Task: estimate the GGA-PBEsol result for MgZrO3 (No. 167).
Answer: unit cell volume (hexagonal axes, Z = 6) 358.8 Å³

Q: What does GGA-PBEsol give for RbScMnCl6 (No. 149)?
A: The unit cell volume (Z = 1) is 263.4 Å³ and the volume per atom is 29.27 Å³.

Task: estimate the SevenNet-0 (machine-learned potential) result for Ti3VO8 (Cm).
Answer: unit cell volume 292.4 Å³ and number of atoms in the cell 24

Task: estimate the r²SCAN result for LaNi3ZnAl (No. 10).
Answer: unit cell volume 93.12 Å³ and number of atoms in the cell 6

Task: estimate the GGA-PBEsol result for Fe4CoPd2Ni (No. 139).
Answer: unit cell volume (Z = 2) 192.8 Å³

Q: What does GGA-PBEsol give for zinc-blende CdSe (No. 216)?
A: The unit cell volume (Z = 4) is 224.3 Å³.

Task: estimate the r²SCAN result for LiFe2Ga4 (No. 139).
Answer: unit cell volume (14 atoms) 199.9 Å³

Task: estimate the GGA-PBEsol result for Mg2HfSiO6 (No. 146).
Answer: unit cell volume (hexagonal axes) 298.9 Å³ and number of atoms in the cell 30

Task: estimate the r²SCAN result for LaRhAl6 (No. 123).
Answer: unit cell volume (Z = 1) 154.2 Å³

Q: What does r²SCAN+rVV10 give for UTaC2 (No. 141)?
A: The unit cell volume is 206.7 Å³ and the number of formula units Z is 4.

Task: estimate the PET-MAD-S 1.6 (machine-learned potential) result for CsRbSnClI5 (No. 44).
Answer: unit cell volume (Z = 2) 764.5 Å³ and volume per atom 42.47 Å³

Q: What does r²SCAN give for Mn3Co (No. 194)?
A: The unit cell volume is 81.84 Å³, the number of formula units Z is 2 and the volume per atom is 10.23 Å³.